Formula; Symmetry; Case; Theory; Result
half-Heusler HfRhSb; -; V_Rh (q = 0) defect, Rh-rich conditions; r²SCAN; formation energy 3.58 eV
Br6CaTh; C2/m; -; r2SCAN+rVV10 shifted to the HSE06 gap; "refractive index at 589 nm (along b) 1.88; refractive index at 589 nm (at 39° from c) 1.92; refractive index at 589 nm (at 22° from a) 1.92"